First-principles data

Task: estimate the r2SCAN meta-GGA result for tellurohauchecornite (BiNi9TeS8).
Answer: EFG tensor eigenvalue Vzz for Bi -99.1 ×10²¹ V/m², electric field gradient asymmetry η at the bismuth nucleus 0.00, magnitude of e²qQ/h at the Bi site 1011 MHz, highest zero-field quadrupole resonance frequency of the Bi nuclei 168 MHz, EFG tensor eigenvalue Vzz for Te 0.20 ×10²¹ V/m² and electric field gradient asymmetry η at the tellurium nucleus 0.00

Q: What does r²SCAN+U give for Ag2FeF5 [Immm]?
A: The EFG tensor eigenvalue Vzz for Ag is 7.99 ×10²¹ V/m², the electric field gradient asymmetry η at the silver nucleus is 0.32, the EFG tensor eigenvalue Vzz for Fe is 3.93 ×10²¹ V/m² and the electric field gradient asymmetry η at the iron nucleus is 0.06.

Task: estimate the r²SCAN+rVV10 result for Rb2LaYS4 [P2/m].
Answer: EFG tensor eigenvalue Vzz for La 6.83 ×10²¹ V/m², electric field gradient asymmetry η at the lanthanum nucleus 0.38, magnitude of e²qQ/h at the La site 34.0 MHz, highest zero-field quadrupole resonance frequency of the La nuclei 7.18 MHz, EFG tensor eigenvalue Vzz for Y 2.53 ×10²¹ V/m² and electric field gradient asymmetry η at the yttrium nucleus 0.02

Task: estimate the r²SCAN+rVV10 result for BeCdSn2As4 [I-4].
Answer: EFG tensor eigenvalue Vzz for As -17.0 ×10²¹ V/m², electric field gradient asymmetry η at the arsenic nucleus 0.69, magnitude of e²qQ/h at the As site 128 MHz and highest zero-field quadrupole resonance frequency of the As nuclei 68.9 MHz

Task: estimate the r²SCAN+rVV10 result for RbRhNpSe3 [P21/m].
Answer: EFG tensor eigenvalue Vzz for Rb -2.97 ×10²¹ V/m², electric field gradient asymmetry η at the rubidium nucleus 0.09, magnitude of e²qQ/h at the Rb site 9.58 MHz, highest zero-field quadrupole resonance frequency of the Rb nuclei 4.80 MHz, EFG tensor eigenvalue Vzz for Rh 6.11 ×10²¹ V/m² and electric field gradient asymmetry η at the rhodium nucleus 0.95

Task: estimate the r²SCAN+U result for Ca2Mn2Si4O11(OH)4·2H2O [C2].
Answer: EFG tensor eigenvalue Vzz for Ca 1.94 ×10²¹ V/m², electric field gradient asymmetry η at the calcium nucleus 0.97, magnitude of e²qQ/h at the Ca site 1.91 MHz, highest zero-field quadrupole resonance frequency of the Ca nuclei 0.368 MHz, EFG tensor eigenvalue Vzz for Mn 2.15 ×10²¹ V/m² and electric field gradient asymmetry η at the manganese nucleus 0.95

Q: What does r2SCAN meta-GGA give for Ba4Zn [Pm-3m]?
A: The EFG tensor eigenvalue Vzz for Zn is 0.00 ×10²¹ V/m².

Task: estimate the r²SCAN+rVV10 result for Zr2TaTe6 [C2/m].
Answer: EFG tensor eigenvalue Vzz for Zr -5.26 ×10²¹ V/m², electric field gradient asymmetry η at the zirconium nucleus 0.20, magnitude of e²qQ/h at the Zr site 22.4 MHz, highest zero-field quadrupole resonance frequency of the Zr nuclei 6.66 MHz, EFG tensor eigenvalue Vzz for Ta -17.0 ×10²¹ V/m² and electric field gradient asymmetry η at the tantalum nucleus 0.44

Q: What does r2SCAN meta-GGA give for CaNbO2N [Pmc21]?
A: The EFG tensor eigenvalue Vzz for Nb is -6.13 ×10²¹ V/m², the electric field gradient asymmetry η at the niobium nucleus is 0.46, the magnitude of e²qQ/h at the Nb site is 47.4 MHz, the highest zero-field quadrupole resonance frequency of the Nb nuclei is 7.76 MHz, the EFG tensor eigenvalue Vzz for N is -3.04 ×10²¹ V/m² and the electric field gradient asymmetry η at the nitrogen nucleus is 0.26.

Q: What does r2SCAN meta-GGA give for Ca2Mg3Ga [R-3m]?
A: The EFG tensor eigenvalue Vzz for Ca is -1.14 ×10²¹ V/m², the electric field gradient asymmetry η at the calcium nucleus is 0.00, the magnitude of e²qQ/h at the Ca site is 1.12 MHz, the highest zero-field quadrupole resonance frequency of the Ca nuclei is 0.241 MHz, the EFG tensor eigenvalue Vzz for Mg is -0.38 ×10²¹ V/m² and the electric field gradient asymmetry η at the magnesium nucleus is 0.42.

Q: What does r2SCAN meta-GGA give for YPd5As [P4/mmm]?
A: The EFG tensor eigenvalue Vzz for Y is -0.03 ×10²¹ V/m², the EFG tensor eigenvalue Vzz for As is 3.78 ×10²¹ V/m², the electric field gradient asymmetry η at the arsenic nucleus is 0.00, the magnitude of e²qQ/h at the As site is 28.4 MHz and the highest zero-field quadrupole resonance frequency of the As nuclei is 14.2 MHz.

Q: What does r²SCAN+rVV10 give for Y5AsTe5 [C2/m]?
A: The EFG tensor eigenvalue Vzz for As is 4.93 ×10²¹ V/m², the electric field gradient asymmetry η at the arsenic nucleus is 0.20, the magnitude of e²qQ/h at the As site is 37.1 MHz and the highest zero-field quadrupole resonance frequency of the As nuclei is 18.7 MHz.

Task: estimate the r²SCAN+U result for TlNpPuO6 [C2/m].
Answer: EFG tensor eigenvalue Vzz for Tl -21.6 ×10²¹ V/m² and electric field gradient asymmetry η at the thallium nucleus 0.21

Task: estimate the r2SCAN meta-GGA result for CaCu9Ag2 [R-3m].
Answer: EFG tensor eigenvalue Vzz for Ca 1.57 ×10²¹ V/m², electric field gradient asymmetry η at the calcium nucleus 0.00, magnitude of e²qQ/h at the Ca site 1.55 MHz, highest zero-field quadrupole resonance frequency of the Ca nuclei 0.332 MHz, EFG tensor eigenvalue Vzz for Ag 1.16 ×10²¹ V/m² and electric field gradient asymmetry η at the silver nucleus 0.00

Q: What does r²SCAN+U+rVV10 give for Co2RhCl8 [C2/m]?
A: The EFG tensor eigenvalue Vzz for Co is 8.85 ×10²¹ V/m², the electric field gradient asymmetry η at the cobalt nucleus is 0.12, the magnitude of e²qQ/h at the Co site is 89.9 MHz, the highest zero-field quadrupole resonance frequency of the Co nuclei is 19.2 MHz, the EFG tensor eigenvalue Vzz for Rh is -9.88 ×10²¹ V/m² and the electric field gradient asymmetry η at the rhodium nucleus is 0.02.

Q: What does r2SCAN meta-GGA give for CaCoNiAs2 [I-4m2]?
A: The EFG tensor eigenvalue Vzz for Ca is -0.61 ×10²¹ V/m², the electric field gradient asymmetry η at the calcium nucleus is 0.00, the magnitude of e²qQ/h at the Ca site is 0.601 MHz, the highest zero-field quadrupole resonance frequency of the Ca nuclei is 0.129 MHz, the EFG tensor eigenvalue Vzz for Co is -3.92 ×10²¹ V/m² and the electric field gradient asymmetry η at the cobalt nucleus is 0.00.

Q: What does r2SCAN meta-GGA give for TiV6W5 [Immm]?
A: The EFG tensor eigenvalue Vzz for Ti is 0.58 ×10²¹ V/m², the electric field gradient asymmetry η at the titanium nucleus is 0.42, the magnitude of e²qQ/h at the Ti site is 3.48 MHz and the highest zero-field quadrupole resonance frequency of the Ti nuclei is 0.731 MHz.

Task: estimate the r2SCAN meta-GGA result for Ti3CSe3 [P21/m].
Answer: EFG tensor eigenvalue Vzz for C -0.43 ×10²¹ V/m² and electric field gradient asymmetry η at the carbon nucleus 0.29

Q: What does r2SCAN meta-GGA give for La2Rh3PdAs4 [P-4m2]?
A: The EFG tensor eigenvalue Vzz for La is 1.01 ×10²¹ V/m², the electric field gradient asymmetry η at the lanthanum nucleus is 0.03, the magnitude of e²qQ/h at the La site is 5.04 MHz and the highest zero-field quadrupole resonance frequency of the La nuclei is 1.08 MHz.

Task: estimate the r2SCAN meta-GGA result for YRh7 [Fm-3m].
Answer: EFG tensor eigenvalue Vzz for Y 0.00 ×10²¹ V/m²

Task: estimate the r2SCAN meta-GGA result for Sr2Pt4CuP3 [P-4m2].
Answer: EFG tensor eigenvalue Vzz for Sr -0.26 ×10²¹ V/m², electric field gradient asymmetry η at the strontium nucleus 0.81, magnitude of e²qQ/h at the Sr site 1.94 MHz, highest zero-field quadrupole resonance frequency of the Sr nuclei 0.305 MHz, EFG tensor eigenvalue Vzz for Cu 1.52 ×10²¹ V/m² and electric field gradient asymmetry η at the copper nucleus 0.00

Task: estimate the r2SCAN meta-GGA result for K3Pd3P2 [R-3m].
Answer: EFG tensor eigenvalue Vzz for P -2.61 ×10²¹ V/m² and electric field gradient asymmetry η at the phosphorus nucleus 0.00

Task: estimate the r2SCAN meta-GGA result for La5In2Sb [I4/mcm].
Answer: EFG tensor eigenvalue Vzz for In -8.81 ×10²¹ V/m², electric field gradient asymmetry η at the indium nucleus 0.37, magnitude of e²qQ/h at the In site 164 MHz, highest zero-field quadrupole resonance frequency of the In nuclei 27.1 MHz, EFG tensor eigenvalue Vzz for Sb -10.2 ×10²¹ V/m² and electric field gradient asymmetry η at the antimony nucleus 0.00

Q: What does r²SCAN+rVV10 give for C18H10Cl2N2O [P-1]?
A: The EFG tensor eigenvalue Vzz for O is -16.7 ×10²¹ V/m², the electric field gradient asymmetry η at the oxygen nucleus is 0.22, the magnitude of e²qQ/h at the O site is 10.4 MHz and the highest zero-field quadrupole resonance frequency of the O nuclei is 3.08 MHz.